DFT results

Formula & Symmetry & Theory & Result \\
\hline
Ni$_2$Sc$_8$Zn & C2/m, No. 12 & r2SCAN & average QTAIM charge of Sc 0.88 e; average QTAIM charge of Ni -2.56 e; average QTAIM charge of Zn -1.93 e \\
Hg$_3$S$_2$Tl$_2$ & Cmmm, No. 65 & r²SCAN+rVV10 & average QTAIM charge of Hg 0.12 e; average QTAIM charge of Tl 0.56 e; average QTAIM charge of S -0.75 e \\
Sc3Rh2Cu & P4/mmm & r2SCAN & average QTAIM charge of Sc 1.55 e; average QTAIM charge of Rh -1.67 e; average QTAIM charge of Cu -1.32 e \\
C$_{14}$H$_{16}$N$_4$O$_4$Sn & P$\bar{1}$, No. 2 & r²SCAN+rVV10 & average QTAIM charge of N 0.03 e; average QTAIM charge of H 0.06 e; average QTAIM charge of Sn 2.10 e; average QTAIM charge of C -0.03 e; average QTAIM charge of O -0.69 e \\
K₄BiF & #63 & r²SCAN+rVV10 & average QTAIM charge of K 0.74 e; average QTAIM charge of Bi -2.06 e; average QTAIM charge of F -0.89 e \\
DyTaO4 & P2/c & r2SCAN & average QTAIM charge of Dy 2.26 e; average QTAIM charge of Ta 2.97 e; average QTAIM charge of O -1.31 e \\
Al$_3$AmO$_7$Yb & Cmm2, No. 35 & r2SCAN & average QTAIM charge of Yb 1.94 e; average QTAIM charge of Al 2.55 e; average QTAIM charge of Am 1.92 e; average QTAIM charge of O -1.64 e \\
GaGdO$_{12}$Rb$_2$Si$_4$ & C2/c, No. 15 & r2SCAN & average QTAIM charge of Rb 0.89 e; average QTAIM charge of Gd 2.26 e; average QTAIM charge of Ga 2.00 e; average QTAIM charge of Si 3.33 e; average QTAIM charge of O -1.61 e \\
Sc3Ni2In3 & P-62m & r2SCAN & average QTAIM charge of Sc 1.49 e; average QTAIM charge of Ni -1.28 e; average QTAIM charge of In -0.64 e \\
AuCu$_5$ & P4/mmm, No. 123 & r2SCAN & average QTAIM charge of Cu 0.06 e; average QTAIM charge of Au -0.32 e \\
HoCuGe & P63mc & r2SCAN & average QTAIM charge of Ho 1.60 e; average QTAIM charge of Cu -0.47 e; average QTAIM charge of Ge -1.13 e \\
B$_5$La$_2$ & C2/c, No. 15 & r2SCAN & average QTAIM charge of La 1.32 e; average QTAIM charge of B -0.53 e \\